Simulation summary

Q: What does PBEsol, with the gap widened to HSE06's give for CsCl-type thallium bromide (carriers: electrons)?
A: The electronic part of the relative permittivity after widening the bandgap to that of HSE06 is 5.5 and the static dielectric constant with the band gap corrected to the HSE06 value is 62.4.

Q: What does PBEsol, with the gap widened to HSE06's give for the calcium magnesium antimonide CaMg$_2$Sb$_2$ in P$\bar{3}$m1, no. 164 (carriers: electrons)?
A: The electronic part of the relative permittivity after widening the bandgap to that of HSE06 is 9.7 and the static dielectric constant with the band gap corrected to the HSE06 value is 16.5.